Simulation summary

triclinic Cu₂MgSi₄O₁₂ (P-1, No. 2) by r²SCAN => calculated energy band gap 1.27 eV
monolayer PtSe₂ supported on NiSi₂ (111) by r2SCAN+rVV10 => unrelaxed work of separation W_sep 0.845 J/m^2, interfacial spacing 2.47 Å, WF of the contact 4.52 eV, ΔE_vac on adding the sheet 0.116 eV